First-principles data

TaCoP (Pnma, no. 62) by r²SCAN => stiffness matrix element C11 432 GPa, stiffness matrix element C12 206 GPa, stiffness matrix element C13 163 GPa, stiffness matrix element C22 406 GPa, stiffness matrix element C23 196 GPa, stiffness matrix element C33 421 GPa
Ta2NiB2 (Immm) by r²SCAN => stiffness matrix element C44 228 GPa, stiffness matrix element C55 237 GPa, stiffness matrix element C66 198 GPa
V₄W₄Mo₃ (C2/m, no. 12) by r²SCAN => stiffness matrix element C44 116 GPa, stiffness matrix element C55 118 GPa, stiffness matrix element C66 105 GPa, stiffness matrix element C15 22.4 GPa, stiffness matrix element C25 -28.0 GPa, stiffness matrix element C35 7.2 GPa
Ba2ZnB2S6 (C2/m) by r²SCAN (remark: elastically unstable) => stiffness matrix element C44 -3.8 GPa, stiffness matrix element C55 9.2 GPa, stiffness matrix element C66 23.0 GPa, stiffness matrix element C15 -1.4 GPa, stiffness matrix element C25 -0.4 GPa, stiffness matrix element C35 -2.1 GPa